Task: estimate the LDA result for 2H-TaS$_{2}$.
Answer: unit cell volume (Z = 2) 110.4 Å³

Task: estimate the MACE-MPA-0 (machine-learned potential) result for SrAgAs (P63/mmc).
Answer: unit cell volume (6 atoms) 152.9 Å³

Q: What does r2SCAN+SOC give for LaPt$_{3}$Al$_{2}$ (#191)?
A: The unit cell volume is 108.5 Å³ and the number of atoms in the cell is 6.

Q: What does WC give for Cs4HFBr2 (Cmmm)?
A: The unit cell volume is 542.2 Å³ and the number of formula units Z is 2.

Q: What does GGA-PBE give for GeSi$_{3}$C$_{3}$Sn (#6)?
A: The unit cell volume (Z = 2) is 228.0 Å³.

Q: What does LDA give for TaTi2C2Si (P-6m2)?
A: The unit cell volume (Z = 2) is 141.4 Å³.

Task: estimate the PBE+D3(BJ) result for CdI2-type HfSe$_{2}$.
Answer: unit cell volume (3 atoms) 72.67 Å³ and volume per atom 24.22 Å³

Task: estimate the GGA-PBEsol result for SnO$_{2}$ (#61).
Answer: unit cell volume 306.5 Å³ and number of atoms in the cell 24

Task: estimate the GGA-PBEsol result for ordered Mg$_{0.75}$Zn$_{0.25}$Ge$_{2}$O$_{5}$ (#6).
Answer: unit cell volume 324.3 Å³ and number of atoms in the cell 32

Q: What does PET-OMat-S (machine-learned potential) give for ordered Al$_{0.25}$Ga$_{0.75}$N (#215)?
A: The unit cell volume (8 atoms) is 91.75 Å³.

Q: What does LDA give for NiAs-type ZrTe (#194)?
A: The unit cell volume (4 atoms) is 90.10 Å³.

Q: What does r²SCAN give for Sc$_{5}$TiAl$_{4}$ (#123)?
A: The unit cell volume is 196.3 Å³ and the number of formula units Z is 1.

Q: What does GGA-PBEsol give for Si$_{2}$GeO$_{6}$ (#21)?
A: The unit cell volume is 263.8 Å³, the number of atoms in the cell is 18 and the volume per atom is 14.66 Å³.

Task: estimate the r²SCAN result for Ir$_{3}$Bi$_{2}$SeS (#160).
Answer: unit cell volume (hexagonal axes) 427.4 Å³ and number of atoms in the cell 21

Q: What does GGA-PBEsol give for DyRuNi (Imma)?
A: The unit cell volume (Z = 4) is 189.6 Å³.

Task: estimate the r2SCAN+D3(BJ)-ATM result for Cs$_{2}$Rb$_{2}$Li$_{2}$BiSb (#6).
Answer: unit cell volume 330.6 Å³ and number of formula units Z 1

Q: What does r2SCAN+U give for FeMoO3 (Pnma)?
A: The unit cell volume is 218.2 Å³, the number of formula units Z is 4 and the volume per atom is 10.91 Å³.

Q: What does BLYP give for CuCrO$_{2}$ (#166)?
A: The unit cell volume (hexagonal axes) is 138.0 Å³ and the number of atoms in the cell is 12.

Task: estimate the GGA-PBEsol result for Mg$_{2}$Cd$_{4}$ZnS$_{7}$ (#160).
Answer: unit cell volume (hexagonal axes, 42 atoms) 977.2 Å³

Q: What does PET-OMat-S (machine-learned potential) give for AlN (#187)?
A: The unit cell volume is 17.86 Å³ and the number of atoms in the cell is 2.

Q: What does r2SCAN+rVV10 give for Sr$_{2}$(BN$_{2}$)(N$_{3}$) (#166)?
A: The unit cell volume (hexagonal axes) is 429.4 Å³, the number of formula units Z is 3 and the volume per atom is 17.89 Å³.

Q: What does GGA-PBEsol give for inverse spinel CuFe$_{2}$O$_{4}$ (#74)?
A: The unit cell volume is 283.9 Å³ and the number of atoms in the cell is 28.

Q: What does r²SCAN give for CaCoNp$_{2}$N$_{4}$ (#63)?
A: The unit cell volume is 450.9 Å³, the number of atoms in the cell is 32 and the volume per atom is 14.09 Å³.

Q: What does GGA-PBEsol give for ZnCuSnSiAs$_{4}$ (#82)?
A: The unit cell volume (Z = 2) is 357.5 Å³.

Q: What does GGA-PBEsol give for BaLa$_{2}$ZnO$_{5}$ (#140)?
A: The unit cell volume is 538.2 Å³ and the number of atoms in the cell is 36.

Q: What does PET-OMAD-S (machine-learned potential) give for VTa$_{4}$ (#166)?
A: The unit cell volume (hexagonal axes, 15 atoms) is 251.8 Å³.

Task: estimate the GFN1-xTB (tight binding) result for Ga$_{10}$AlSbP$_{12}$ (#1).
Answer: unit cell volume 545.1 Å³ and number of formula units Z 1

Task: estimate the PET-MAD-S 1.6 (machine-learned potential) result for BiSb (#160).
Answer: unit cell volume (hexagonal axes, Z = 3) 205.9 Å³

Task: estimate the r²SCAN result for Ba5InGa5 (P-6m2).
Answer: unit cell volume (11 atoms) 355.9 Å³ and volume per atom 32.35 Å³

Task: estimate the GGA-PBE result for Li2PdO2 (Immm).
Answer: unit cell volume (10 atoms) 108.6 Å³ and volume per atom 10.86 Å³

Q: What does vdW-DF-cx give for Sb$_{2}$SiTe$_{4}$ (#166)?
A: The unit cell volume (hexagonal axes, Z = 3) is 620.8 Å³ and the volume per atom is 29.56 Å³.

Task: estimate the r²SCAN result for La$_{9}$Ni$_{38}$ (#166).
Answer: unit cell volume (hexagonal axes, 141 atoms) 2050 Å³